| crystal | space group | functional | result |
|---|---|---|---|
| NaCl-type TmAs | - | revTPSS | unit cell volume (8 atoms) 184.1 Å³; volume per atom 23.01 Å³ |
| CdInGaSe2Te2 | C2 | GGA-PBEsol | unit cell volume 422.5 Å³; number of atoms in the cell 14 |
| hexagonal LaSH | P-6m2 | PET-OMAD-S (machine-learned potential) | unit cell volume 53.30 Å³; number of atoms in the cell 3 |
| orthorhombic Au2GeS3 | Cmc21 | r²SCAN | unit cell volume (24 atoms) 673.4 Å³ |
| trigonal Tl3ClBr2 | P-3m1 | r²SCAN | unit cell volume 215.6 Å³; number of atoms in the cell 6 |
| rhombohedral Zr15HfY16O56 | R-3m | r²SCAN | unit cell volume (hexagonal axes, 264 atoms) 3464 Å³; volume per atom 13.12 Å³ |
| LuAgO | P4/nmm | GGA-PBEsol | unit cell volume 101.5 Å³; number of atoms in the cell 6 |
| cubic TiZrBa2O6 | Fm-3m | r²SCAN | unit cell volume (40 atoms) 550.5 Å³ |
| rhombohedral Sn3In3SrBa2H3 | R3 | MS1 | unit cell volume (hexagonal axes) 944.3 Å³; number of atoms in the cell 36; volume per atom 26.23 Å³ |
| cubic MgBa3N | Pm-3m | WC | unit cell volume 176.2 Å³; number of formula units Z 1 |
| monoclinic Sn3HfO8 | P2 | GGA-PBEsol | unit cell volume 143.9 Å³; number of formula units Z 1 |
| orthorhombic Cu3SrBaO5 | Amm2 | HSE | unit cell volume 282.5 Å³; number of atoms in the cell 20 |